DFT results

compound	symmetry	case	functional	remark	(PF/τ)_max (300 K, abs(S) ≥ 100 μV/K) [×10¹⁰ W/(m K² s)]	(PF/τ)_max (600 K, abs(S) ≥ 100 μV/K) [×10¹⁰ W/(m K² s)]
K2P3	Fmmm, no. 69	electron transport	r2SCAN+SOC	The undoped crystal's own electrons and holes change the coefficient by 10 μV/K or more up to 10¹⁸ per cm³ at 900 K, and the second set's often at heavier doping and lower temperature too. Those values hang on the gap, and on giving electrons and holes the same relaxation time. r2SCAN usually makes a gap too narrow. HSE06 gives these bands a gap of 1.28 eV	4.5	18